Computed values

With r²SCAN, we obtain for SrCaAu2As2 (P63/mmc) a unit cell volume of 282.7 Å³ and a number of formula units Z of 2.
With r²SCAN, we obtain for Ag2TlGaSSe3 (P1, No. 1) a unit cell volume (8 atoms) of 208.4 Å³ and a volume per atom of 26.05 Å³.
With LDA, we obtain for gold bismuth sulfide (AuBiS2) (R-3m, No. 166) a unit cell volume (hexagonal axes, Z = 3) of 329.6 Å³ and a volume per atom of 27.47 Å³.
With r²SCAN+rVV10, we obtain for carlfriesite (CaTe3O8) a unit cell volume of 632.6 Å³ and a number of formula units Z of 4.